[r²SCAN+rVV10] monoclinic C18H11F (space group P21, No. 4): minimum carbon–hydrogen bond distance d_min = 1.08 Å, nearest-neighbour spacing d(C–C) = 1.22 Å, minimum carbon–fluorine bond distance d_min = 1.35 Å
[r²SCAN+U] orthorhombic Li3MoO4 (space group Pmmn, No. 59): net spin moment = 0.00 Bohr magnetons per atom
[HSE] C15H17N3O2 (space group P21): computed band gap = 4.29 eV
[r²SCAN with the coupling to phonons] orthorhombic B5CN4 (space group Immm, No. 71), spin-orbit: if heavy: electronic heat capacity coefficient calculated with r2SCAN, after any correction for spin-orbit interaction = 1.44 mJ/(mol K²)
[r²SCAN] triclinic La4CuAl3O12 (space group P-1, No. 2): net spin moment = 0.00 Bohr magnetons per atom
[GGA-PBEsol] trigonal NaBaGaF6 (space group P312, No. 149), Pb substitutional on Na, substitution level 1/6: total spin magnetic moment of the cell = 1 μB, max. atomic spin moment m_s = 0.185 μB
[the Boltzmann equation for a metal (on r²SCAN's electron-phonon coupling, with PBEsol's spin-orbit correction)] hexagonal Ti5CuBi3 (space group P63/mcm, No. 193): electron MFP at room temperature (r²SCAN, incl. SOC correction if any) = 4.2 nm, resistivity due to phonon scattering at room temperature, calculated with the r2SCAN functional and any correction for spin-orbit interaction = 61.05 μΩ-cm, 300 K resistivity of 8-nm-wide square nanowires from r2SCAN, corrected for spin-orbit interaction where applicable = 52.7 μΩ-cm, τ_Drude(300 K) = 12.8 fs, ρ_max/ρ_min over directions (r2SCAN, SOC-corrected where applicable) = 2.06, r2SCAN electron-phonon resistivity at room temperature in the lowest-resistivity direction, including any SOC correction = 40.10 μΩ-cm
[r²SCAN] tetragonal V3Mn2Fe (space group P4/mmm, No. 123) (remark: metallic, and in good metals electrons carry most of the heat): B/G = 1.15, speed of longitudinal sound waves = 5.75 km s⁻¹, speed of sound (transverse waves) = 3.65 km s⁻¹, mean sound velocity v_m = 4.01 km s⁻¹, characteristic Debye temperature Θ = 505 K, κ_ph,min = 1.3 W/(m K)
[r²SCAN] tetragonal ZrTi2InC (space group P4/mmm, No. 123): 5p-projected electron count per In site in the occupied bands = 2.6, E_F-referenced center of mass of the occupied In 5p partial DOS = -2.40 eV, 2p-projected electron count per C site in the occupied bands = 3.4, E_F-referenced center of mass of the occupied C 2p partial DOS = -3.59 eV
[r²SCAN] LaRhPdAl2 (space group P4/nmm): reflectivity for light of wavelength 450 nm = 47 %, reflectivity for light of wavelength 550 nm = 57 %, reflectivity for light of wavelength 633 nm = 57 %, reflectivity for light of wavelength 650 nm = 57 %
[HSE] triclinic sodium lithium carbonate (NaLiCO3) (space group P1, No. 1), (001) surface, outermost layer Na, subsurface Na and O, from the bulk band edges: conduction band minimum below the vacuum level = -0.90 eV
[PBEsol+DMFT] monoclinic Fe3Pt2Ni (space group C2/m, No. 12), pressure: 6 GPa: maximum PM-phase persistent d-shell moment = 2.345 μB, largest equal-time local magnetic moment of any d shell = 2.664 μB
[GGA-PBEsol] trigonal Nb4CP2N (space group P-3m1, No. 164) (remark: without LO-TO splitting): highest phonon wavenumber at q = 0 (without LO–TO splitting) = 623 cm^-1
[r²SCAN] Pb2AsI (space group R3m), on the lattice of Ca2AsI: electronic DOS in a window of about ±0.2 eV centered on the Fermi energy = 0.034 states/eV per atom
[r²SCAN] tetragonal Ca2ZrRh4As3 (space group P-4m2, No. 115): absorption cross section per particle volume (C_abs/V) for a small sphere immersed in water, 400 to 700 nm = 14 μm²/μm³, absorption cross section per particle volume (C_abs/V) for a small sphere immersed in water, 700 to 1350 nm = 6.7 μm²/μm³
[r²SCAN with HSE06 band edges] monoclinic Li4SeO5 (space group C2/c, No. 15), interstitial H atom: zero-phonon transition energy for hole capture by the q = 0 defect = 3.16 eV, lattice relaxation energy for hole capture by the 0 charge state = 1.70 eV, average phonon energy for hole capture in charge state 0 = 70 meV, lower-bound Huang-Rhys factor for capture of a hole by the defect with charge 0 = 24.1, classical hole capture barrier (q = 0) = 0.32 eV, peak emission energy E_em for hole capture at charge 0 (if radiative) = 1.47 eV
[r²SCAN] cubic TiBe (space group Pm-3m, No. 221): B_0 = 130 GPa
[r²SCAN+rVV10] Cu2BeSiTe4 (space group I-42m), (102) surface: surface energy per unit area = 0.54 J m⁻²
[r²SCAN+U] inverse weberite MnFeF5·2H2O: per-axis rms displacement of Mn atoms from equilibrium at 298 K = 0.100 Å, per-axis rms displacement of Fe atoms from equilibrium at 298 K = 0.085 Å, per-axis rms displacement of O atoms from equilibrium at 298 K = 0.166 Å, per-axis rms displacement of H atoms from equilibrium at 298 K = 0.198 Å, per-axis rms displacement of F atoms from equilibrium at 298 K = 0.128 Å
[r²SCAN] tetragonal YZnGa2Al (space group I-4m2, No. 119): CIELAB lightness = 80, colour parameter a* = 0.00, CIELAB b* = -2, CIELAB chroma C* = 2
[G0W0 from r²SCAN] anti-Ruddlesden-Popper Ca4Sb2O (space group I4/mmm): computed E_g^QP (G₀W₀) = 2.13 eV
[MACE-MPA-0 (machine-learned potential)] trigonal CaPb2Nb3O9 (space group P-3m1, No. 164) (remark: without LO-TO splitting): highest phonon wavenumber at q = 0 (without LO–TO splitting) = 607 cm^-1
[optB88-vdW] orthorhombic Mo4Ni3 (space group Cmmm, No. 65): electronic DOS in a window of about ±0.4 eV centered on the Fermi energy = 1.133 states/eV per atom
[r²SCAN] Ta6IrSb (space group Pm-3): ħω_p = 2.09 eV, square root of the mean-square Fermi velocity = 2.12 ×10⁵ m/s, bulk resistivity × electron mean free path = 27.2 ×10⁻¹⁶ Ω m²
[GGA-PBEsol] hexagonal NbCu (space group P63/mmc, No. 194): softest optical mode frequency at q = 0 (negative if unstable) = 139.8 cm^-1
[Boltzmann equation in r²SCAN+rVV10] Y2NpO6 (space group Immm) (remark: without scattering by spins): r2SCAN Boltzmann-transport lattice thermal conductivity anisotropy (highest/lowest direction) at room temperature = 1.13, r2SCAN BTE phonon thermal conductivity κ_ph in the direction of poorest heat conduction at room temperature = 9.87 W/(m K), mean phonon thermal conductivity κ_ph at room temperature calculated using r2SCAN with van der Waals corrections = 10.36 W/(m K)
[MACE-MPA-0 (machine-learned potential)] CsGaS2-mC16 (space group C2/c, No. 15): ΔH_f = -1.08 eV/atom
[r²SCAN+rVV10 with HSE06 band edges] trigonal mercury(II) telluride (HgTe) (space group P3221, No. 154), Pm substitutional on Hg (remark: further charges may be stable; 4f levels left out): charge-state transition level (-/+) referenced to the VBM = 0.89 eV, charge-state transition level (-/+) under the CBM = 0.07 eV
[HSE] Cs2MnI2Cl2 (space group C2/m): computed band gap = 4.48 eV
[HSEsol] monoclinic Pb7PdAl16Se16S16 (space group C2, No. 5): V/N = 23.9 A^3/atom
[GGA-PBEsol] tetragonal Hf4NiGe (space group I422, No. 97), neutral Ge-on-Ni antisite defect, 24-atom simulation cell, with respect to the elemental phases: E_f = -1.27 eV
[r²SCAN] La3Pt5Zn6 (space group Pmmn): 5d-projected electron count per La site in the occupied bands = 2.4, E_F-referenced center of mass of the occupied La 5d partial DOS = -3.01 eV, 4f-projected electron count per La site in the occupied bands = 0.2, E_F-referenced center of mass of the occupied La 4f partial DOS = -2.24 eV, 5d-projected electron count per Pt site in the occupied bands = 9.2, E_F-referenced center of mass of the occupied Pt 5d partial DOS = -3.37 eV